compound & space group & theory & elastic shear modulus [GPa] & Young modulus [GPa] & ν & mass density [g/cm^3] & bulk modulus of elasticity [GPa] & universal anisotropy index A^U \\
\hline
AlFeCrHf & F$\bar{4}$3m & r2SCAN & 100 & 240 & 0.19 & 8.84 & 131 & 0.18 \\